Simulation summary

RuNiAl2 [Fm-3m] / MS2 / conventional cell volume (16 atoms) 200.3 Å³
tetragonal MgPd₆Au [P4/mmm] / DFT (PBEsol) / unit cell volume (8 atoms) 119.9 Å³ / volume per atom 14.99 Å³